Computed values

AgAl₂Cu₄Ni₅ (Cm, no. 8) by DFT-PBEsol → unit cell volume (Z = 2) 278.5 Å³
NaO₄V₂ (C2/c, no. 15) by DFT-r2SCAN → cell volume V (Z = 4) 330.7 Å³, volume per atom 11.81 Å³